* Ta8O13(SO4)8 (space group R-3): r²SCAN me* 8.00 m0
* CuS3O9 (space group Cc): r²SCAN me* 41.00 m0
* KNa3Ag2Sb2 (space group Pm): r²SCAN+rVV10 me* 0.31 m0
* cesium silver bismuth chloride double perovskite (space group Fm-3m), under biaxial strain of -0.75% in the (001) plane: GLLB-SC me* 0.37 m0